First-principles data

According to HSE06, Hg$_{8}$SeTe$_{7}$ [Fmm2] (using the Cd$_{8}$SeTe$_{7}$ cell parameters) has a calculated bandgap energy of 0.00 eV.
At the r2SCAN level, Sc$_{4}$Rh$_{3}$Pd [P4/mmm] shows a calculated bandgap energy of 0.00 eV.
At the r2SCAN+rVV10 level, RbLiThSe$_{3}$ [Cmcm] shows a calculated bandgap energy of 2.80 eV.
According to HSE06, Li$_{2}$MnF$_{4}$ [P4$_{3}$22] has a calculated bandgap energy of 5.38 eV.
At the HSE06 level, TmZn$_{3}$P$_{3}$ [P6$_{3}$/mmc] (remark: 4f levels left out) shows a calculated bandgap energy of 0.87 eV.
At the HSE06 level, C$_{12}$H$_{8}$Cl$_{2}$N$_{4}$Ni [P2$_{1}$/c] shows a calculated bandgap energy of 3.30 eV.
According to HSE06, RbLiSr$_{2}$Br$_{6}$ [R3] has a calculated bandgap energy of 5.72 eV.
At the r2SCAN+rVV10 level, LaF$_{2}$I [R$\bar{3}$m] (under biaxial strain of +3% in the (0001) plane) shows a calculated bandgap energy of 3.50 eV.
According to rSCAN, Ba$_{2}$RuTlO$_{6}$ [Fm$\bar{3}$m] (remark: not the ground state) has a calculated bandgap energy of 0.23 eV.
At the r2SCAN+rVV10 level, Cs2Hg2ThI6 [C2/m] shows a calculated bandgap energy of 2.62 eV.
According to r2SCAN, SrRhGa3 [P63/mmc] has a calculated bandgap energy of 0.00 eV.
At the optB88-vdW level, Mo$_{5}$Ag$_{2}$ [C2/m] shows a calculated bandgap energy of 0.00 eV.